Calculated properties

Compound, Space group, Case, Theory, Remark, Result, lab value
Cs4RbCa3Br12, Im-3m, -, r2SCAN+rVV10, -, average volume of cesium atoms by Bader partitioning 44.4 Å3; average volume of rubidium atoms by Bader partitioning 23.7 Å3; average volume of calcium atoms by Bader partitioning 13.3 Å3; average volume of bromine atoms by Bader partitioning 44.7 Å3, -
CuTi10Sb5, I422, -, r2SCAN, -, electronic density of states at the Fermi level N(EF) 0.66 per eV per atom, -
RbAlSiO4, Pna21, -, r2SCAN, -, distance between the nearest silicon and oxygen atoms 1.61 Å; distance between the nearest aluminum and oxygen atoms 1.73 Å; distance between the nearest rubidium and oxygen atoms 2.90 Å, -
Pd6VTa, P4/mmm, -, r2SCAN, -, largest sphere-integrated spin magnetisation 2.20 μB, -
ZnMnCr4Te8, F-43m, at 600 K, r2SCAN+rVV10, -, lattice thermal conductivity κL 3.9 W/(m·K); lattice thermal conductivity without isotope scattering 4.0 W/(m·K); phonon thermal conductivity for a grain size of 100 nm 2.3 W/(m·K); phonon thermal diffusivity 2.5 mm²/s; heat capacity at constant volume (Cv) 1.55 MJ/(m³ K); heat-capacity-weighted anharmonic phonon linewidth as a percentage of frequency 2.2, -
Lu2MgFeO6, P-1, -, r2SCAN+U, -, hole eff. mass (5° from [011]) 2.8 mₑ; hole mass 4° off the bc-plane normal 8.9 mₑ; hole eff. mass (4° from [01−1]) 28 mₑ, -
Ni3PtCo2, R-3m, -, MACE-MPA-0 (machine-learned potential), without LO-TO splitting, maximum zone-center phonon frequency (no LO-TO splitting) 263 cm⁻¹, -
Ti3Mo2, R-3m, -, r2SCAN, -, bulk modulus B 159 GPa, -
double perovskite WMgBa2O6, Fm-3m, at 600 K, r2SCAN, -, median phonon mean free path for heat conduction 16 nm; median group velocity vg of the heat carriers 3.0 km s⁻¹; κ-weighted median phonon relaxation time 6.1 ps, -
ScSmSe3, Cmcm, -, r2SCAN shifted to the HSE06 gap, -, refractive index na at 589 nm 3.35; refractive index n along [010] at λ = 589 nm 3.35; real part of the refractive index for E ∥ c at 589 nm 3.27, -
CsCl-type RuV, -, at 600 K, r2SCAN, -, median phonon mean free path for heat conduction 4.7 nm; median group velocity vg of the heat carriers 2.4 km s⁻¹; κ-weighted median phonon relaxation time 2.1 ps, -
Co2Na5O5, C2/c, -, r2SCAN+U, -, average QTAIM charge of Na 0.86 e; average QTAIM charge of Co 1.24 e; average QTAIM charge of O -1.36 e, -
a-Sn15Ge10.1In9.8O65, -, -, r2SCAN+rVV10, a learned potential made the glass, mass density ρm 6.11 g cm⁻³, -
Ag3SbSe4, Pmn2_1, -, r2SCAN+rVV10, -, convex hull distance ΔE_hull 46 meV per atom; crystal binding energy relative to isolated atoms 3.01 eV per atom; crystallographic density Dx 6.06 g cm⁻³; heat of formation with spin-orbit effects included -0.120 eV per atom, -
Ba4TeS3, Cmmm, -, r2SCAN+rVV10, -, conduction-band effective mass along c 0.42 mₑ; effective electron mass in the a direction 0.43 mₑ; b-axis electron effective mass 0.49 mₑ, -
CdBaAs2O7, P-1, -, r2SCAN, -, energy offset between the first and second valence bands 0.00 eV, -
Y3Ni2CuAl3, -, "(10-10) film, about 12 Å thick (on the ordered crystal's own axes), with Er for the outermost Y", PBEsol, -, "near-Fermi-level density of states (DOS, window half-width ≈ 0.2 eV) 1.440 states/eV per atom; spin polarization near the Fermi level -48.54 %; maximum atom-resolved spin moment 2.444 μB", -
Al4CoFe3, P4/mmm, -, r2SCAN, -, Re(ε) at 633 nm 3.4; dielectric loss factor ε″ at 633 nm wavelength 24, -
VHfO4, C2/m, -, r2SCAN+U, -, C46 -8.4 GPa, -
Ta2ZnO6 (100) surface, P4_2/mnm, 7.1 Å film, HSE06, -, conduction band minimum below the vacuum level 3.74 eV, -
CaZrO3, R3c, -, r2SCAN, -, lattice vibrational free energy at 50 K 61 meV per atom; lattice vibrational free energy at 100 K 60 meV per atom; lattice vibrational free energy at 200 K 52 meV per atom; lattice vibrational free energy at 298 K 35 meV per atom; lattice vibrational free energy at 600 K -52 meV per atom; lattice vibrational free energy at 1000 K -224 meV per atom, -
PuCe2I6, C2/m, -, r2SCAN+rVV10, -, crystal binding energy relative to isolated atoms 3.83 eV per atom; crystallographic density Dx 5.90 g cm⁻³; heat of formation with spin-orbit effects included -1.431 eV per atom, -
Cs3TcF7, P4/mbm, -, r2SCAN, -, electron DOS effective mass 18 mₑ; effective density of states at the conduction band edge at 300 K 2e+21 per cm³; separation between the lowest conduction band and the next one of the same spin 0.00 eV; separation between Ec↑ and Ec↓ 1.47 eV; density-of-states mass md* for holes 24 mₑ; effective density of states in the valence band at 300 K 3e+21 per cm³, -
GeAsTe3, P2_1/m, -, r2SCAN+rVV10, -, "square root of the a-axis mean-square displacement of Te at 298 K 0.121 Å; Te rms displacement from equilibrium along b, ⟨u_b²⟩^(1/2), at 298 K 0.111 Å; √⟨u_c²⟩ of Te at 298 K 0.115 Å", -
MoWNb2, Fm-3m, -, r2SCAN, -, "crystallographic density Dx 11.54 g cm⁻³; average nearest-neighbour interatomic distance 2.792 Å; lattice parameter a 6.447 Å; ⟨dNN⟩ (Nb site, 8-fold coordination) 2.792 Å", -
InGa2N2Sb, Cm, -, r2SCAN, -, bulk modulus B 101 GPa, -
AlNi6Si, P4/mmm, -, r2SCAN, -, shear modulus of elasticity 84.2 GPa; Young's modulus 224 GPa; transverse contraction ratio 0.33; crystallographic density Dx 7.88 g cm⁻³; bulk modulus under hydrostatic loading 218 GPa; universal elastic anisotropy index 2.1, -
FeB, Cmcm, +2.4% biaxial strain in the (001) plane, MACE-MPA-0 (machine-learned potential), without LO-TO splitting, maximum zone-center phonon frequency (no LO-TO splitting) 730 cm⁻¹, -
C15 HfV2, Fd-3m, -, AM05, -, longitudinal wave velocity vl 3.99 km s⁻¹; transverse sound velocity vt 0.505 km s⁻¹; Debye temp. 67.8 K, "Debye temperature 187 K (Laves phase, calorimetric)"
V5GeB2, I4/mcm, -, r2SCAN, -, L* 76; a* (CIELAB colour) 2; CIE b* 1; CIELAB chroma C* 2, -
Mo6NiTe8, P1, -, r2SCAN, -, mean atomic volume 24.7 A^3/atom, -
Ni2Sc5Te, I4/mcm, -, r2SCAN, -, Re(ε) at 633 nm -0.60; dielectric loss factor ε″ at 633 nm wavelength 15, -